crystal, symmetry, method, remark, energy of mixing from Ga5AlP2As4 and In5AlP2As4 in the R3 structure [meV/atom]
In₂Ga₃AlP₂As₄, P1, rSCAN, doubtful: it includes the strain energy of another functional's geometry, 13.10